First-principles data

Calculations on orthorhombic barium metasilicate with r2SCAN meta-GGA yield a longest center-to-vertex distance in the Si coordination polyhedron of 1.667 Å.